Calculated properties

[r2SCAN+rVV10] tetragonal CaF₁₀SrY₂ (space group No. 139): cell volume V = 745.4 Å³, number of formula units Z = 4
[hybrid DFT (HSE06)] CaZn2Ge2 (space group Fmmm): cell volume V (Z = 4) = 392.5 Å³, volume per atom = 19.62 Å³
[hybrid DFT (HSE06)] tetragonal AgF₄Sr (space group No. 140): cell volume V (Z = 4) = 377.2 Å³
[HSE06+D3] CuSbSCl2 (space group Cmc21): cell volume V = 418.2 Å³, number of formula units Z = 4, volume per atom = 20.91 Å³
[PET-OMat-S (machine-learned potential)] cubic AsN₃Y₄ (space group No. 221): cell volume V (Z = 1) = 140.1 Å³, volume per atom = 17.52 Å³
[rev-vdW-DF2] monoclinic ordered CsAl₀.₅Ga₀.₅S₂ (space group No. 5): cell volume V = 493.3 Å³, number of atoms in the cell = 16, volume per atom = 30.83 Å³
[SevenNet-l3i5 (machine-learned potential)] hexagonal MgNiZr (space group No. 189) (remark: doubtful: it relaxed to a cell whose proportions differ from the given one's by over 8%): cell volume V = 155.4 Å³, number of atoms in the cell = 9
[MACE-MPA-0+D3(BJ) (machine-learned potential)] monoclinic Ga₂N₁₂Sc₉Y (space group No. 12): cell volume V (Z = 2) = 538.3 Å³, volume per atom = 11.21 Å³
[PBE+U] tetragonal F₆MnNaRh (space group No. 102): cell volume V (Z = 2) = 243.9 Å³
[DFT (r2SCAN)] Zr2CN (space group P4/mmm): cell volume V (4 atoms) = 50.27 Å³
[DFT (PBE)] tetragonal AsSSc (space group No. 129): cell volume V = 110.1 Å³, number of atoms in the cell = 6, volume per atom = 18.35 Å³
[PET-OMAD-S+D3(BJ) (machine-learned potential)] Sc3InN4 (space group C2/m): cell volume V = 179.4 Å³, number of formula units Z = 2
[HISS] tetragonal FeNi₄ (space group No. 87) (remark: doubtful: it relaxed to a cell whose proportions differ from the given one's by over 8%): cell volume V = 118.2 Å³, number of formula units Z = 2, volume per atom = 11.82 Å³
[DFT (PBEsol)] hexagonal C₂PSV₄ (space group No. 187): cell volume V (Z = 1) = 86.65 Å³
[DFT (r2SCAN)] orthorhombic Cs₃H₄Na (space group No. 47): cell volume V = 224.6 Å³, number of formula units Z = 1, volume per atom = 28.07 Å³
[DFT (PBEsol)] RbTlIn2ICl3 (space group Pm): cell volume V = 280.8 Å³, number of atoms in the cell = 8, volume per atom = 35.10 Å³
[DFT-LDA] GaSbSe2Te (space group R3m): cell volume V (hexagonal axes, Z = 3) = 370.7 Å³, volume per atom = 24.72 Å³
[r2SCAN+U] orthorhombic Dy₂FeO₇Sb (space group No. 74): cell volume V (44 atoms) = 535.0 Å³
[DFT (r2SCAN)] NbSi31 (space group Cm): cell volume V = 1309 Å³, number of atoms in the cell = 64
[DFT (r2SCAN)] Ru5PdGa6 (space group Immm): cell volume V = 325.9 Å³, number of atoms in the cell = 24
[DFT (r2SCAN)] La4MgRu (space group F-43m): cell volume V = 2940 Å³, number of formula units Z = 16
[vdW-DF-cx] trigonal Cl₃NbS₃Ta₂ (space group No. 156): cell volume V (Z = 1) = 170.5 Å³
[DFT (PBEsol)] tetragonal AlCo (space group No. 123): cell volume V (2 atoms) = 22.48 Å³
[DFT (r2SCAN)] trigonal ordered Cd₀.₇₅Zn₀.₂₅Se (space group No. 156): cell volume V = 218.4 Å³, number of atoms in the cell = 8
[PET-OMAD-S (machine-learned potential)] tetragonal CsF₄LiZn (space group No. 123): cell volume V (Z = 1) = 113.3 Å³
[DFT (PBEsol)] cubic Br₃Mg₃P (space group No. 221): cell volume V (7 atoms) = 157.0 Å³
[DFT (r2SCAN)] orthorhombic AlW₃ (space group No. 71): cell volume V (Z = 2) = 124.7 Å³
[DFT (r2SCAN)] tetragonal Bi₂ClErO₄ (space group No. 123): cell volume V = 132.1 Å³, number of formula units Z = 1, volume per atom = 16.51 Å³
[rVV10] trigonal HfRe₃S₆Te₂ (space group No. 156): cell volume V = 253.1 Å³, number of formula units Z = 1
[DFT (PBEsol)] Ba7ZrTa16O48 (space group P1): cell volume V (72 atoms) = 1099 Å³, volume per atom = 15.26 Å³
[r2SCAN+rVV10] hexagonal Ba₃O₁₈Pb₃Sr₂Ta₄ (space group No. 174): cell volume V = 481.6 Å³, number of atoms in the cell = 30
[DFT (r2SCAN)] rhombohedral InLuPt₄Sc₂ (space group No. 166): cell volume V (hexagonal axes) = 436.6 Å³, number of atoms in the cell = 24